Crystal; Space group; Functional; Result
MgInN2; I-42d; r2SCAN+rVV10; "volume of the conventional unit cell (Z = 4) 230.4 Å³; volume per atom 14.40 Å³"
δ-WN; -; PET-MAD-S 1.6 (machine-learned potential); volume of the unit cell (2 atoms) 20.27 Å³
cubic CsPbCl3; Pm-3m; r2SCAN; "volume of the unit cell (5 atoms) 182.6 Å³; volume per atom 36.51 Å³"
Ca₂Sc₂O₅; P4/mmm, tetragonal; r2SCAN; "unit cell volume (9 atoms) 121.6 Å³; volume per atom 13.51 Å³"
LaAl₂Ge₂; I4/mmm, tetragonal; r2SCAN; "cell volume V 206.2 Å³; number of atoms in the cell 10"
C₂₈H₃₀MnN₄O₈; P-1, triclinic; r2SCAN+rVV10; volume of the conventional unit cell (71 atoms) 650.4 Å³
RbRhO₂; P6₃/mmc, hexagonal; PBE; "conventional cell volume 111.1 Å³; number of atoms in the cell 8"
Ti₄Fe₃Cu; Im-3m, cubic; r2SCAN; "conventional cell volume (16 atoms) 219.2 Å³; volume per atom 13.70 Å³"
YCoSi₂; Cmcm, orthorhombic; r2SCAN; volume of the unit cell (16 atoms) 257.6 Å³
Cs₂SrSnGeSe₄; Cm, monoclinic; r2SCAN; unit cell volume (18 atoms) 614.0 Å³
ReAuGa₂; Pmma, orthorhombic; PBEsol; unit-cell volume (Z = 2) 126.5 Å³
(O₂)Al₂F₇; P-1, triclinic; r2SCAN+rVV10; "unit cell volume 242.7 Å³; number of atoms in the cell 22; volume per atom 11.03 Å³"
2D layered perovskite Cs₃Sb₂I₉; -; PBE; "cell volume V (14 atoms) 694.3 Å³; volume per atom 49.59 Å³"
NaAcGeS₄; P2₁, monoclinic; PBEsol; "unit cell volume 369.7 Å³; number of formula units Z 2"
PdCoNi₅AgIn₄; Pmm2, orthorhombic; PBE; "volume of the unit cell 203.5 Å³; number of formula units Z 1; volume per atom 16.96 Å³"
YCrNbO₆; Pc, monoclinic; r2SCAN+U; "unit cell volume 826.6 Å³; number of formula units Z 8"